Formula; Symmetry; Functional; Remark; Result
amorphous Zr0.54La0.46O1.77; -; r²SCAN+rVV10; a learned potential made the glass; "vibrational entropy at 300 K 2.69 k_B per atom; zero-point energy 59.3 meV/atom"
V2TiReS8; #25; PBEsol+DMFT; -; electronic heat capacity coefficient γ 28.98 mJ/(mol K²)
Li3CeU2S6; #12; r2SCAN meta-GGA; -; "energy above hull 52 meV/atom; cohesive energy 4.95 eV/atom; states at Fermi level 0.12 per eV per atom; unenhanced Sommerfeld coefficient 3.5 mJ/(mol K²); density 5.27 g/cm³; formation energy with spin-orbit coupling -1.819 eV/atom"
Mg3Cu3Ga8; Immm; PET-MAD, by thermodynamic integration; -; "melting point by a universal potential 536 K; heat of fusion by a universal potential 108 kJ/mol; change of volume on melting by a universal potential 3.6 %"